DFT results

| crystal | space group | theory | absolute value of the nuclear quadrupole coupling constant of nickel [MHz] | maximum nickel nuclear quadrupole resonance (NQR) frequency [MHz] | electric field gradient (EFG) V_zz at aluminum nuclei [×10²¹ V/m²] | EFG asymmetry parameter η at the Al site | absolute value of the nuclear quadrupole coupling constant of aluminum [MHz] | maximum aluminum nuclear quadrupole resonance (NQR) frequency [MHz] |
|---|---|---|---|---|---|---|---|---|
| orthorhombic AlNi2Gd2 | Immm | r2SCAN | 18.0 | 9.05 | 1.83 | 0.69 | 6.48 | 1.80 |